When Sc2ZrIr2 (space group P-3m1) is calculated with r²SCAN, the calculated E_gap is 0.0 eV.
We ran HSE on a random alloy of CdS1−xSex (x = 0.25) (space group P6_3mc, #186) and found that its calculated E_gap is 2.0 eV.
When PuNa3I6 (space group C2, #5) is calculated with r²SCAN+U, the depth of the opposite-spin VBM below the overall VBM is 0.40 eV and the opposite-spin conduction band edge above the CBM is 1.76 eV.
We ran r²SCAN+rVV10 with HSE06 band edges on CdCl2 (0001) on GeSe (100) and found that its valence band discontinuity ΔEv (positive if higher in the film) is -3.89 eV and its conduction band discontinuity ΔEc (positive if higher in the film) is -0.36 eV.
We ran r²SCAN with HSE06 band edges on a Ge monovacancy (V_Ge) in Ru2Ge3 (space group Pbcn, #60) (8d (0.17, 0.07, 0.59), at the defect's most favourable chemical potentials) (remark: further charges may be stable) and found that its defect formation energy of the -4 charge state for EF at the valence band edge is 2.71 eV.
We ran r²SCAN on Ga5Mg6 (space group C2/m, #12) and found that its mean Bader basin volume V_Bader of Mg is 9.6 Å³ and its mean Bader basin volume V_Bader of Ga is 32.7 Å³.
When Cd3AuLi8 (space group Cm, #8) is calculated with r²SCAN, the Au 5d orbital occupancy per atom is 9.9, the occupied Au 5d band centre relative to EF is -4.41 eV, the Cd 4d orbital occupancy per atom is 10 and the occupied Cd 4d band centre relative to EF is -9.02 eV.
We ran r²SCAN on Au3Pd2Mg2 (space group C2/m, #12) and found that its Vzz at the Mg nucleus is 0.37 ×10²¹ V/m², its magnesium electric field gradient (EFG) asymmetry parameter is 0.10, its Mg NQCC (absolute value) is 1.79 MHz, its highest zero-field quadrupole resonance frequency of the Mg nuclei is 0.535 MHz, its Vzz at the Pd nucleus is 3.93 ×10²¹ V/m² and its palladium electric field gradient (EFG) asymmetry parameter is 0.29.
When electrons in AuGeAs (space group C2, #5) is calculated with HSE06+SOC, the thermopower S with 1e+18 carriers/cm³ at 900 K is -35 μV/K, the thermopower S with 1e+19 carriers/cm³ at 900 K is -308 μV/K, the thermopower S with 1e+20 carriers/cm³ at 900 K is -256 μV/K and the thermopower S with 1e+21 carriers/cm³ at 900 K is -114 μV/K.
We ran r²SCAN on InBPSb (space group R3m) (remark: without LO-TO splitting) and found that its highest-frequency Γ mode without LO–TO splitting is 731 cm-1.
We ran HSE on Am2SrK3O6 (space group C2/m, #12) and found that its calculated minimum direct energy gap is 0.40 eV.
When a-Ge–As–Se (11 at.% Ge, 19 at.% As and 70 at.% Se) is calculated with r²SCAN+rVV10 (remark: a learned potential made the glass), the mass density is 4.26 g cm⁻³.
We ran HSE on a C-for-Sb substitution (C_Sb) in SbTeSe (space group C2/m, #12) (1 in every 12 substituted) and found that its calculated maximum bandgap in the neighbourhood of the Fermi energy is 0.438 eV and its calculated gap between the highest occupied and lowest unoccupied levels is 0.000 eV.
When Pt8W (space group I4/mmm, #139) is calculated with r²SCAN, the density of states at the Fermi level is 0.86 per eV per atom.
We ran the study of a defect (r²SCAN, against HSE06's band edges) on Ni on Fe's site in marcasite FeTe2 (space group Pnnm) and found that its E_form (mid-gap Fermi level, growth conditions favoring the defect) is 0.38 eV.
We ran r²SCAN on Al3CuRh4 (space group Pmmm, #47) (3 GPa) and found that its cell volume per atom is 13 A^3/atom.
We ran r²SCAN on PtNi8B2 (space group C2/m, #12) and found that its Vzz at the B nucleus is -0.27 ×10²¹ V/m², its boron electric field gradient (EFG) asymmetry parameter is 0.75, its B NQCC (absolute value) is 0.269 MHz and its highest zero-field quadrupole resonance frequency of the B nuclei is 0.147 MHz.
When Be2MgSe3 (space group Cc, #9) is calculated with DD-RSH-CAM, the calculated Eg (DD-RSH-CAM) is 4.11 eV.
When Sr3PdAl3Ge2 (space group P-62m) (on the lattice of Ca3PdAl3Ge2) is calculated with GGA-PBEsol, the electron-phonon resistivity at 300 K is 41 μΩ cm.
We ran r²SCAN on CsLiN2H4 (space group P6_222, #180) (remark: signs depend on the cell's orientation) and found that its electronic contribution to the electro-optic coefficient r41 is 0.00 pm/V.
We ran r²SCAN on double perovskite MnSr2TeO6 (space group P2_1/c, #14) and found that its Weiss constant θ is -220 K.
When BaAu4Sn (space group Cmcm) is calculated with r²SCAN, the color coordinate L* is 81, the a* is 3, the CIELAB b* (+ yellow, − blue) is 8 and the colour coordinate C* (CIELAB) is 8.
When LaNi2 (111) covered by PdSb2 (111) is calculated with r²SCAN+rVV10, the work of separation (WoS) is 3.26 J/m^2, the smallest cross-interface atomic separation is 2.52 Å and the Φ(film) − Φ(substrate) is 2.05 eV.
When Sr2GaGeN (space group P21/m) is calculated with HSE06+SOC, the intrinsic Seebeck coefficient along the least conductive principal axis at 600 K is -134 μV/K and the intrinsic Seebeck coefficient along the least conductive principal axis at 900 K is -179 μV/K.